Computed values

PBEsol predicts that 3R-calcium disilicide has a cell volume (hexagonal axes, 9 atoms) of 196.9 Å³ and a volume per atom of 21.88 Å³. BEEF-vdW gives BIn₂LaMn₂ (space group P4/mmm) a cell volume of 114.7 Å³ and a number of formula units Z of 1. HSE06 predicts that PdCu3N (space group Pm-3m) has a cell volume of 57.48 Å³ and a number of formula units Z of 1. PBEsol gives CsLiO₄Os (space group I4̄) a cell volume (14 atoms) of 294.8 Å³.